1. AgZnPS<sub>4</sub> (space group Pna2<sub>1</sub>), S-on-Zn antisite (S<sub>Zn</sub>), under the most favorable growth conditions for the defect: r2SCAN with HSE06 band edges formation energy with Fermi level in mid gap 1.34 eV
2. baddeleyite titanium dioxide: r2SCAN elastic constant (C46) 0.4 GPa
3. BaC<sub>2</sub>O<sub>4</sub>·2H<sub>2</sub>O (space group P2<sub>1</sub>/c): r2SCAN+rVV10 bulk over shear modulus 2.49, longitudinal sound speed 4.60 km/s, transverse sound speed 2.35 km/s, mean sound speed 2.64 km/s, Debye temperature 358 K, minimum lattice thermal conductivity 1.1 W/(m K)
4. Mg2SnSiAs4 (space group I-4), holes: r2SCAN with spin–orbit coupling Seebeck coefficient at 900 K (doping 1e+18 per cm³) 714 μV/K, Seebeck coefficient at 900 K (doping 1e+19 per cm³) 517 μV/K, Seebeck coefficient at 900 K (doping 1e+20 per cm³) 323 μV/K, Seebeck coefficient at 900 K (doping 1e+21 per cm³) 152 μV/K
5. Zr<sub>2</sub>MoCu (space group Fm-3m): r2SCAN states at the Fermi level per eV per atom of its element (Zr 4d) 0.73, states at the Fermi level per eV per atom of its element (Mo 4d) 0.60, states at the Fermi level per eV per atom of its element (Cu 3d) 0.16
6. Ta<sub>2</sub>Hf<sub>2</sub>Ru (space group I4/mmm): PBEsol+DMFT largest lasting moment of a d shell in the paramagnet 0.083 μB, largest instantaneous moment of a d shell 1.499 μB, mass enhancement of the quasiparticles 1.020
7. Ba3YIrO6 (space group R-3c), electrons: HSE06 with spin–orbit coupling Seebeck coefficient at 600 K (doping 1e+18 per cm³) -718 μV/K, Seebeck coefficient at 600 K (doping 1e+19 per cm³) -520 μV/K, Seebeck coefficient at 600 K (doping 1e+20 per cm³) -324 μV/K, Seebeck coefficient at 600 K (doping 1e+21 per cm³) -148 μV/K
8. ordered GaSb<sub>0.6</sub>As<sub>0.4</sub> (space group C2): PBEsol median energy of the optical transitions 2.716 eV
9. TaNi<sub>2</sub>S<sub>3</sub> (space group P2<sub>1</sub>/m): r2SCAN+rVV10 (remark: metallic, and in good metals electrons carry most of the heat) bulk over shear modulus 1.90, longitudinal sound speed 3.63 km/s, transverse sound speed 2.02 km/s, mean sound speed 2.25 km/s, Debye temperature 261 K, minimum lattice thermal conductivity 0.65 W/(m K)
10. CaNi2P2 (space group I4/mmm): r2SCAN resistivity times mean free path along worst axis 13.7 ×10⁻¹⁶ Ω m²
11. chalcopyrite copper gallium sulfide, F-on-S substitution (F<sub>S</sub>), under the most favorable growth conditions for the defect: r2SCAN with HSE06 band edges formation energy with Fermi level in mid gap 1.59 eV
12. Fr<sub>4</sub>HBr<sub>3</sub> (space group Cmmm): r2SCAN+rVV10 calculated least direct gap 3.45 eV, calculated band gap with spin-orbit coupling 3.13 eV, calculated least direct gap with spin-orbit coupling 3.43 eV